Calculated properties

formula  space group  method  result
Li14P2O3N6  P-3  r2SCAN  mean onsite force constant of the lithium atoms 90 N/m; mean onsite force constant of the phosphorus atoms 734 N/m; mean onsite force constant of the oxygen atoms 166 N/m; mean onsite force constant of the nitrogen atoms 324 N/m
Zn2Sn2SbAs3  C2  r²SCAN+rVV10  mean onsite force constant of the zinc atoms 99 N/m; mean onsite force constant of the tin atoms 160 N/m; mean onsite force constant of the antimony atoms 148 N/m; mean onsite force constant of the arsenic atoms 150 N/m
TiVO4  Cm  r²SCAN+U  mean onsite force constant of the titanium atoms 333 N/m; mean onsite force constant of the vanadium atoms 398 N/m; mean onsite force constant of the oxygen atoms 225 N/m
SrNb5O8  P4/m  r2SCAN  mean onsite force constant of the strontium atoms 41 N/m; mean onsite force constant of the niobium atoms 342 N/m; mean onsite force constant of the oxygen atoms 191 N/m
ZrMoGe  Pnma  r2SCAN  mean onsite force constant of the zirconium atoms 176 N/m; mean onsite force constant of the molybdenum atoms 219 N/m; mean onsite force constant of the germanium atoms 202 N/m
Mn2CoAl  F-43m  r2SCAN  mean onsite force constant of the manganese atoms 169 N/m; mean onsite force constant of the cobalt atoms 164 N/m; mean onsite force constant of the aluminum atoms 156 N/m
C8H4KNO2  P21/c  r²SCAN+rVV10  mean onsite force constant of the potassium atoms 42 N/m; mean onsite force constant of the carbon atoms 795 N/m; mean onsite force constant of the oxygen atoms 435 N/m; mean onsite force constant of the nitrogen atoms 536 N/m; mean onsite force constant of the hydrogen atoms 226 N/m
Cs2KMoF6  Fm-3m  r²SCAN+U  mean onsite force constant of the cesium atoms 27 N/m; mean onsite force constant of the potassium atoms 69 N/m; mean onsite force constant of the molybdenum atoms 452 N/m; mean onsite force constant of the fluorine atoms 90 N/m